Calculated properties

crystal	space group	case	measured	functional	remark	result
CsBeBr3	C2/m	Te substituting for Br (5-fold site), 1 in 24	-	WC	-	M_tot per cell 1 μ_B; highest spin moment of any atom 0.351 μ_B
Rb2NbSCl5	I4mm	-	-	r2SCAN+rVV10	-	mean atomic volume 27.3 Å^3/atom
dolomite CaMg(CO3)2	R-3	-	formation enthalpy -2333 kJ/mol (dolomite, 298.15 K)	MS2	-	formation energy -2.20 eV/atom
HfZrCuSi4	Cmcm, #63	-	-	r2SCAN	-	ε2^inter(0.5 eV) 35; ε2^inter(0.75 eV) 33; ε2^inter(1 eV) 39; ε2^inter(1.25 eV) 31; ε2^inter(1.5 eV) 27; ε2^inter(2 eV) 23
Pd3TlH	Pm-3m, #221	Pb incorporated on the Tl sublattice, 1 in 7	-	rMS-RPBEl	doubtful: the average over energy may be far from the value at the Fermi level itself, and can even change the other way	electronic density of states near the Fermi level (within about 0.4 eV) 0.138 states/eV per atom
TiRuV2N4	P3m1	-	-	PET-OMat-S (machine-learned potential)	-	minimum optical phonon frequency ω_min at the Γ point (imaginary modes negative) 80.64 1/cm
2H-gallium(III) phosphide	-	-	GaP (F-43m): electron mass 0.25 m_e (n-type, cyclotron mass, B along [100], pulsed-field cyclotron resonance)	HSE06	-	me* 0.19 m0
Nb(110) on Si2N2O(110) (sinoite structure)	-	-	-	r2SCAN+rVV10 with HSE06 band edges	-	n-SBH 3.39 eV
Mg2Ge3O8	C2/m	F on O's site, site 8j at 0.11 0.23 0.87, in the growth that favours it most	-	r2SCAN with HSE06 band edges	-	formation energy at the VBM for charge state +1 -2.42 eV; formation energy at the VBM for charge state -1 7.17 eV
SnP3O9	P-6c2, #188	-	-	r2SCAN	-	n-type DOS effective mass 5.9 m0; 300 K effective density of conduction-band states NC 3.6e+20 cm⁻³; energy of the next same-spin conduction band above the lowest conduction band 0.00 eV; hole eff. mass 1.7 m0; hole DOS mass mdh 6.8 m0; effective valence band density of states (300 K) 4.4e+20 cm⁻³
α-triphosphorus pentanitride	C2/c, #15	-	-	r2SCAN	-	elastic stiffness C44 115 GPa; elastic stiffness C55 125 GPa; elastic stiffness C66 113 GPa; elastic stiffness C15 -43.8 GPa; elastic stiffness C25 -13.2 GPa; elastic stiffness C35 -25.3 GPa
V2Zn	P21/m, #11	-	-	r2SCAN with spin–orbit coupling	-	spin magnetization 0.35 T